formula; symmetry; functional; result
RaAgSF; P4/nmm; SCAN; "cell volume V 177.0 Å³; number of formula units Z 2; volume per atom 22.13 Å³"
Li2MnSnCl6; R3; r²SCAN+U; cell volume V (hexagonal axes, Z = 3) 678.9 Å³
Sc3Te2S2; C2/m; DFT (LDA); "cell volume V 308.7 Å³; number of formula units Z 2"
LaTa2VO9; P21; DFT-r2SCAN; cell volume V (26 atoms) 328.9 Å³